Computed values

Task: estimate the vdW-DF-cx result for the (10-10) surface of Mg3Sc3CuGe2 (space group P-62m) (18.1 Å film) (remark: doubtful: it includes the strain energy of another functional's geometry).
Answer: surface energy γ 1.44 J/m2

Task: estimate the hybrid DFT (HSE06) result for K3USe4 (space group P2/c).
Answer: calculated E_g^dir 2.19 eV

Task: estimate the DFT (r2SCAN) result for hexagonal yttrium manganite (space group P63cm).
Answer: spin magnetic moment μ_S on the manganese atom 3.18 Bohr magnetons
Experimentally, it has an ordered moment of 3.3 μB (hexagonal, for Mn, 10 K, neutron powder diffraction).

Task: estimate the LAK result for AgCuCoSn (space group Pmmm) (+3% shear strain between [010] and [100]).
Answer: calculated bandgap energy 0.00 eV

Q: What does HSE06 + SOC give for valence-band holes in Ca2VO3(AsO4) (space group Cm)?
A: The S at carrier concentration 1e+18 cm⁻³ and T = 300 K is 676 μV K⁻¹, the S at carrier concentration 1e+19 cm⁻³ and T = 300 K is 478 μV K⁻¹, the S at carrier concentration 1e+20 cm⁻³ and T = 300 K is 286 μV K⁻¹ and the S at carrier concentration 1e+21 cm⁻³ and T = 300 K is 131 μV K⁻¹.

Task: estimate the EAM (force field) result for Mo2Co (space group I4/mcm).
Answer: wavenumber of the lowest-lying optical phonon at the Brillouin zone centre (negative if imaginary) 148.5 cm-1

Q: What does r2SCAN with HSE06 band edges give for the Se vacancy (V_Se) in ordered CuAlSe1.5S0.5 (space group C2) (Wyckoff site 2a, x = 0, y = 0.73, z = 0)?
A: The emission linewidth at 300 K for hole capture by the -1 charge state is 0.25 eV.

Q: What does DFT (r2SCAN) give for Y3Pt2Zn9 (space group Immm)?
A: The bandwidth of hyperbolic dispersion is 0.00 eV and the mean ε2 over 800–2500 nm (interband only, no Drude term) is 51.

Task: estimate the DFT (r2SCAN) result for interstitial Mg in amorphous ZrO2 (mean over sites, Fermi level at the valence band's top, against hcp Mg) (remark: the same calculation in HSE06 failed its lab check; a learned potential made the glass).
Answer: formation energy in charge state +2 -6.55 eV, formation energy in charge state +1 -3.05 eV and formation energy in charge state 0 0.69 eV

Task: estimate the r2SCAN+rVV10 result for ordered SiTe0.5Se1.5 (space group Cm).
Answer: centroid of the Si-projected phonon DOS 356 cm-1, centroid of the Te-projected phonon DOS 99 cm-1 and centroid of the Se-projected phonon DOS 138 cm-1

Task: estimate the an optimally tuned hybrid (PBE-based, with a spin-orbit correction) result for VTcN4H4 (space group Pbcm).
Answer: calculated difference between the minimum direct gap and the fundamental gap with the optimally tuned hybrid functional 0.17 eV

Q: What does r2SCAN+rVV10 give for RbBeInCl4 (space group P21/m)?
A: The number of electrons in occupied 4p states per Rb atom is 6.0, the band center ε_4p − E_VBM of occupied Rb states is -9.44 eV, the number of electrons in occupied 5s states per In atom is 1.9, the band center ε_5s − E_VBM of occupied In states is -1.61 eV, the number of electrons in occupied 5p states per In atom is 0.7 and the number of electrons in occupied 3p states per Cl atom is 5.5.